DFT results

When scandium monosilicide [Pm3̄m, #221] is calculated with DFT (PBE), the magnetic moment per formula unit is 0.00 μB. We ran r2SCAN+rVV10 on CdCuGeSiO₆ [R3, #146] (remark: another spin order may be lower) and found that its magnetic moment per formula unit is 1.0 μB. When Ca₂VO₄ [Pbam, #55] is calculated with LDA+U, the magnetic moment per formula unit is 1.00 μB. We ran r2SCAN meta-GGA on TiNbPt8 [R-3m] and found that its magnetic moment per formula unit is 0.00 μB. When Sr₅Ni₂Pd₁₁ [R3̄m, #166] is calculated with r2SCAN meta-GGA (remark: the magnetic order is undecided), the magnetic moment per formula unit is 2.03 μB. We ran WC on MnTaN2 [P-6m2] (remark: not the ground state) and found that its magnetic moment per formula unit is 2.01 μB. We ran r2SCAN meta-GGA on Na₃Cu₂₆ [P4/mmm, #123] and found that its magnetic moment per formula unit is 0.00 μB. We ran DFT (PBE) on CoNi2AgAl4 [Pmmm] (remark: another spin order may be lower) and found that its magnetic moment per formula unit is 0.64 μB. When KCuP [P6₃/mmc, #194] is calculated with r2SCAN+rVV10, the magnetic moment per formula unit is 0.00 μB. When CoIr₂S₅ [C2/c, #15] is calculated with HSE06+D3 (remark: the magnetic order is undecided), the magnetic moment per formula unit is 1.00 μB. When PtSb₂Te₅ [R3̄m, #166] is calculated with r2SCAN+rVV10, the magnetic moment per formula unit is 0.00 μB. We ran r2SCAN meta-GGA on LiW3O9 [P4/mmm] and found that its magnetic moment per formula unit is 0.00 μB. When Ba3CuSb2O9 [Cc] is calculated with r2SCAN+U, the magnetic moment per formula unit is 0.00 μB. We ran r2SCAN+U on Na9Li3Fe6(PO4)8 [R3] (remark: the magnetic order is undecided) and found that its magnetic moment per formula unit is 0.00 μB. When BaPdAs2 [Cmcm] is calculated with r2SCAN meta-GGA, the magnetic moment per formula unit is 0.00 μB. We ran r2SCAN+rVV10 on Be₁₁SiB₂C₄ [Pmmn, #59] and found that its magnetic moment per formula unit is 0.00 μB. We ran r2SCAN+rVV10 on AuAlTe2 [Ibam] and found that its magnetic moment per formula unit is 0.00 μB. When delafossite CuGaO2 [R-3m] is calculated with r2SCANh, the magnetic moment per formula unit is 0.00 μB. We ran r2SCAN meta-GGA on Ba₁₂Ru₃VO₂₈ [P1, #1] (remark: the magnetic order is undecided) and found that its magnetic moment per formula unit is 3.00 μB. When Mo6CoCu [Pm-3] is calculated with DFT (PBEsol) (remark: another spin order may be lower), the magnetic moment per formula unit is 0.86 μB. We ran DFT (PBE) on Cs₂TlNiF₆ [Fm3̄m, #225] (remark: another spin order may be lower) and found that its magnetic moment per formula unit is 1.0 μB. When PbBi₂Po₄ [R3̄m, #166] is calculated with HSE06+D3, the magnetic moment per formula unit is 0.00 μB. We ran r2SCAN+D4 on arsenic(III) selenide [R3c, #161] and found that its magnetic moment per formula unit is 0.00 μB. We ran DFT (PBEsol) on NaHg [Pmma, #51] and found that its magnetic moment per formula unit is 0.00 μB. When Cu₄Re₆Te₃S₈ [R3̄c, #167] is calculated with r2SCAN meta-GGA, the magnetic moment per formula unit is 0.00 μB. We ran r2SCAN meta-GGA on Ni₂AuAl [P4/mmm, #123] and found that its magnetic moment per formula unit is 0.00 μB. We ran DFT (PBE) on Ca₂RuSnO₆ [P4/mmm, #123] (remark: another spin order may be lower) and found that its magnetic moment per formula unit is 1.89 μB. We ran r2SCAN+rVV10 on Ta₄AlC₃ MAX phase and found that its magnetic moment per formula unit is 0.00 μB. When cerium(III) arsenate [P2₁/c, #14] is calculated with r2SCAN+U, the magnetic moment per formula unit is 1.00 μB. When Ga(NH2)I2 [P212121] is calculated with r2SCAN meta-GGA, the magnetic moment per formula unit is 0.00 μB. We ran r2SCAN meta-GGA on Ca₂W₂N₅ [C2/m, #12] and found that its magnetic moment per formula unit is 0.00 μB. We ran HSE06 hybrid DFT on La₅RuTe₄ [I4/m, #87] and found that its magnetic moment per formula unit is 0.58 μB.